[HSE06] hexagonal Si5C (P-6m2): cell volume (Z = 2) = 199.2 Å³
[r2SCAN] Co4Ni (P4/mmm): unit-cell volume (10 atoms) = 108.8 Å³
[AM05] MgTe (F-43m): unit cell volume (8 atoms) = 270.6 Å³
[r2SCAN] triclinic Mo12WSc7O48 (P1): volume of the unit cell (Z = 1) = 1231 Å³
[PET-OMat-S (machine-learned potential)] hexagonal LaGeAl (P-6m2): cell volume (3 atoms) = 71.02 Å³
[PBEsol] IrRuNiSi3 (Pm): volume of the conventional unit cell (Z = 2) = 151.1 Å³, volume per atom = 12.60 Å³
[PBEsol] tetragonal Au2Sc (I4/mmm): unit cell volume (6 atoms) = 106.5 Å³
[PBEsol] orthorhombic Mg2BaO3 (Immm): unit cell volume (Z = 2) = 157.0 Å³
[r2SCAN+U] Mg4VO5 (I4/mmm): volume of the unit cell = 189.8 Å³, number of formula units Z = 2
[SevenNet-0 (machine-learned potential)] tetragonal Al4Hf2Zr (I4/mmm): cell volume V (14 atoms) = 269.0 Å³, volume per atom = 19.22 Å³
[MACE-MPA-0 (machine-learned potential)] hexagonal Cu3Ti (P63/mmc): unit cell volume = 106.3 Å³, number of formula units Z = 2, volume per atom = 13.29 Å³
[r2SCAN] cubic ScCsFr2F6 (Fm-3m): unit-cell volume = 907.6 Å³, number of formula units Z = 4